Calculations on α-zirconium in P6₃/mmc with optPBE-vdW yield a cell volume V of 46.91 Å³ and a number of atoms in the cell of 2. Calculations on Mg₂ZnCu₂O₅ in Imm2 with LDA yield a cell volume V of 228.1 Å³, a number of formula units Z of 2 and a volume per atom of 11.40 Å³. With rVV10, we obtain for Cd₃Cu₂MgO₆ in P4mm a cell volume V (12 atoms) of 169.4 Å³. Calculations on GeZn₂O₃ in P3m1 with PBE yield a cell volume V (Z = 1) of 82.47 Å³.